Calculated properties

compound  symmetry  functional  remark  result
hexagonal nickel molybdenum oxide Ni2Mo3O8  P63mc  DFT-HSE06  -  total spin moment per formula unit 4.00 μB
triclinic yttrium silver aluminum oxide Y23AgAl8O48  P1  DFT-r2SCAN  -  net moment 0.00 μB/formula unit
tetragonal intermetallic Nb4CoGa  P4/nbm  DFT-r2SCAN  the magnetic order is undecided  net magnetic moment 1.01 μB per formula unit
orthorhombic rubidium thallium vanadium oxide Rb2TlVO4  Imm2  DFT-r2SCAN  -  magnetic moment 0.00 μB/formula unit
orthorhombic cesium nickel iron sulfide Cs2NiFeS4  Fddd  r2SCAN+rVV10  -  net magnetic moment 0.00 μB/formula unit
BaGa2TiO6  C2/c  DFT-r2SCAN  -  total magnetic moment 0.00 μB per formula unit
AgZnGaTe3  I-42d  DFT-HSE06  -  magnetic moment 0.00 μB/formula unit
Co2VGe  P63/mmc  DFT-r2SCAN  -  net magnetic moment 0.00 μB/formula unit
orthorhombic intermetallic CoPt3  Pmmn  DFT-PBEsol  another spin order may be lower  total magnetic moment 3.13 μB/formula unit
trigonal La8Ti7TcSb8O48  P312  DFT-r2SCAN  the magnetic order is undecided  total spin moment per formula unit 3.00 μB
RhIr2S4  C2/m  DFT-r2SCAN  -  net magnetic moment 0.00 μB per formula unit
monoclinic barium gallate  Cm  r2SCANh  -  magnetic moment 0.00 μB/formula unit
MnCoS2  R-3m  DFT-PBEsol  other calculations of this phase find no net moment  magnetic moment per formula unit 4.43 μB
orthorhombic Li2MnFeAs2O8  Pmc21  WC  not the ground state  total spin moment 9.01 μB/formula unit
rhombohedral barium indium lead antimonide BaIn2Pb2Sb2  R-3m  DFT-r2SCAN  -  magnetic moment per formula unit 0.00 μB
monoclinic sodium manganese dioxide  Cm  r2SCAN+U  -  net moment per formula unit 0.00 μB
Zr6Pd7Al16  Fm-3m  DFT-r2SCAN  -  magnetic moment per formula unit 0.00 μB
LaPt3Si  P4mm  DFT-r2SCAN  -  total magnetic moment 0.00 μB per formula unit
tetragonal Al4CON2  I-42m  DFT-r2SCAN  -  total magnetic moment 0.00 μB/formula unit
L10 FePt  P4/mmm  r2SCAN-L  -  magnetic moment 3.37 μB per formula unit
Cu2MnF6  P21/c  r2SCAN+U  the magnetic order is undecided  net moment m per formula unit 3.00 μB
orthorhombic intermetallic MnFe8Ni3  Pmmm  DFT-PBEsol  another spin order may be lower  total magnetic moment 24.94 μB per formula unit
rhombohedral iron manganese titanium oxide FeMn2TiO6  R3  DFT (LDA)  another spin order may be lower  total spin moment 5.85 μB/formula unit
hexagonal sodium peroxide  P63/mmc  r2SCAN+rVV10  -  magnetic moment per formula unit 0.00 μB